compound & space group & system & functional & remark & result \\
\hline
In$_{4}$SnO$_{8}$ & C2/m & -2.4% uniaxial strain along [001], other dimensions held & r²SCAN & - & lowest zone-center optical phonon frequency (negative if imaginary) 62.31 cm⁻¹; average ε$_{∞}$ 4.004; long-wavelength refractive index n$_{∞}$ averaged over polarisation directions 2.001 \\
ScAl$_{3}$C$_{3}$ & P6$_{3}$/mmc & - & HSE06 + spin-orbit coupling & - & undoped Seebeck coefficient at 600 K in the density-of-states scattering model 294 uV/K; undoped Seebeck coefficient at 900 K in the density-of-states scattering model 187 uV/K \\
Rh$_{2}$Sb & Fm$\bar{3}$m & - & r²SCAN & - & calculated band gap with SOC 0.00 eV \\
In5AlAs6 & P3m1 & -0.75% uniaxial strain along [1-100] & PET-MAD-S 1.6+D3(BJ) (machine-learned potential) & - & ΔE vs. the undeformed cell 0.307 meV/atom; uniaxial stress (tension positive) -0.528 GPa \\
RaCoIO6 & P312 & - & r²SCAN shifted to the HSE06 gap & - & refractive index in the long-wavelength limit 1.91; high-frequency dielectric constant 3.66; RI at 589 nm 1.95; long-wavelength Δn 0.103; birefringence at 589 nm 0.120; constringence 31 \\
MnSn2S2Cl2 & C2/m & - & r²SCAN+rVV10 & - & largest atom-resolved magnetic moment 4.30 μB; saturation magnetic polarisation J$_{s}$ 0.00 T; magnetic energy difference ΔE = E$_{other}$ − E$_{FM}$ (lowest-energy other order) -13 meV per magnetic atom \\
Mg2SnN & R-3m & - & r²SCAN & - & ρ × λ (worst axis) 43.4 ×10⁻¹⁶ Ω m² \\
Cu$_{2}$CdSiSeS$_{3}$ & Cm & Pr$_{\mathrm{Cd}}$ center, in the growth that favours it most & r²SCAN with HSE06 band edges & - & formation energy with the Fermi level at midgap 1.26 eV \\
TiTe$_{2}$/Bi$_{2}$Se$_{3}$ monolayer & - & - & r²SCAN+rVV10 & - & unrelaxed interfacial cleavage energy 0.248 J/m²; interlayer distance 3.48 Å; contact work function 5.01 eV; E$_{vac}$(with sheet) − E$_{vac}$(without sheet) 0.0398 eV \\
Mg$_{2}$AlSbN$_{4}$(230) surface & Pmn2$_{1}$ & - & r²SCAN & - & E$_{surf}$ 1.60 J/m² \\
ordered BaZr$_{0.5}$Ti$_{0.5}$O$_{3}$ & Fm$\bar{3}$m & - & r²SCAN & - & net magnetic moment μ 0.00 Bohr magnetons per atom \\
AlNbVO$_{6}$ & P4$_{2}$nm & - & r²SCAN+U shifted to the HSE06 gap & - & refractive index in the long-wavelength limit 2.28; high-frequency dielectric constant 5.20; RI at 589 nm 2.37; long-wavelength Δn 0.056; birefringence at 589 nm 0.052; constringence 18 \\
K(IF5)2(HF2) & I4/mcm & - & r²SCAN & - & shear modulus 7.2 GPa; Young's modulus E 19.3 GPa; Poisson's coefficient ν 0.34; theoretical density 3.40 g/cm³; B 19.7 GPa; universal elastic anisotropy index 0.16 \\
La$_{3}$Pt$_{2}$ & R$\bar{3}$m & - & r²SCAN+rVV10 & - & CIELAB lightness L* 82; a* value -5; CIE 1976 b* coordinate 16; colour coordinate C* (CIELAB) 17 \\
ordered MgS$_{0.8}$Te$_{0.2}$ & I$\bar{4}$m2 & +0.75% biaxial strain in the (001) plane & HSE06 & without LO-TO splitting & highest Γ-point phonon frequency 385 cm⁻¹ \\
RbCu$_{2}$Br$_{3}$ & Cmcm & - & r²SCAN + spin-orbit coupling & - & spin splitting of the valence band 0.00 meV; α (VB spin splitting) 0.00 eV Å; CB spin splitting 0.00 meV; spin-splitting strength α in the conduction band 0.00 eV Å \\